Computed values

crystal  space group  method  volume-normalized absorption cross section of a small nanosphere in water (400–700 nm) [μm²/μm³]  volume-normalized absorption cross section of a small nanosphere in water (700–1350 nm) [μm²/μm³]
La4Pt3Ag  Pmm2  DFT (r2SCAN)  19  9.0
monoclinic NbRuPd  C2/m  DFT (r2SCAN)  8.0  3.3
cubic Ca5Pd6Ge6  Im-3m  DFT (r2SCAN)  18  10
rhombohedral Y8Si3AsTe4  R-3m  r²SCAN+rVV10  14  4.5
tetragonal MgRuGa  I4mm  DFT (r2SCAN)  16  6.0
Ta6NbAl  Cmmm  DFT (r2SCAN)  15  3.6
tetragonal HfZr2TiN  P4/mmm  DFT (r2SCAN)  16  5.5
Ca6AuZn5  Cmmm  DFT (r2SCAN)  38  4.4
Sc3CoB7  Cmcm  DFT (r2SCAN)  12  6.8
tetragonal Zn12Sn  I4/mmm  DFT (r2SCAN)  4.2  1.1
orthorhombic Ca6Ag5  Immm  DFT (r2SCAN)  57  5.2
monoclinic Y6PtSe5  C2/m  DFT (r2SCAN)  23  9.6
orthorhombic Ba4RhGa3  Pmm2  DFT (r2SCAN)  22  7.0
hexagonal Hf4GaC2As  P-6m2  DFT (r2SCAN)  16  5.8
tetragonal Sr4SnBi  P4/mmm  DFT (r2SCAN)  9.7  2.3
cubic Ba12Ga3O4  Im-3  r²SCAN+rVV10  30  9.9
orthorhombic Ca2Cu3P4  Ibam  DFT (r2SCAN)  10  9.0
MnPd5Sb  P4/mmm  DFT (r2SCAN)  16  4.4
Sc4Pd2Zn5  P2/m  DFT (r2SCAN)  23  4.5
monoclinic Sc2Pd2Al  C2/c  DFT (r2SCAN)  23  4.9
orthorhombic MnFe3  Imm2  DFT (r2SCAN)  16  6.7
monoclinic SrAuSi2  P21/m  DFT (r2SCAN)  14  5.3
orthorhombic NbRh4Ga3  Pmma  DFT (r2SCAN)  11  5.1
trigonal CaLaAl2Si2  P-3m1  DFT (r2SCAN)  14  7.5
monoclinic La2RhAgAu  P21/m  DFT (r2SCAN)  17  6.3
Mg14ZnSn  Amm2  DFT (r2SCAN)  5.2  1.3
tetragonal Y4PTe3  I4/mmm  r²SCAN+rVV10  14  23
trigonal Hg2PaF6  P-31m  DFT (r2SCAN)  2.2  25
ZrTaIr2  Pmma  DFT (r2SCAN)  11  5.1
triclinic Ag4Al3  P-1  DFT (r2SCAN)  13  3.0
tetragonal Ag9In2Bi  P4/mmm  DFT (r2SCAN)  18  2.2
TaV5Mo2  I4/mmm  DFT (r2SCAN)  11  4.6